DFT results

| compound | symmetry | method | result |
|---|---|---|---|
| FeAsP | P2/m, No. 10 | r2SCAN | cell volume V (6 atoms) 82.80 Å³ |
| Zr₃Si₂As₄ | Pmm2, No. 25 | r2SCAN | cell volume V 331.0 Å³; number of atoms in the cell 18 |
| Ga₄TeSe₃ | P2/m, No. 10 | PET-MAD-S 1.6+D3(BJ) (machine-learned potential) | cell volume V 414.0 Å³; number of atoms in the cell 16 |
| K3Na3As2PH3 | R3 | PBEsol | cell volume V (hexagonal axes, Z = 3) 842.7 Å³ |